Q: What does GGA-PBEsol give for CsKTe (space group P4/nmm)?
A: The conventional cell volume is 271.4 Å³, the number of atoms in the cell is 6 and the volume per atom is 45.23 Å³.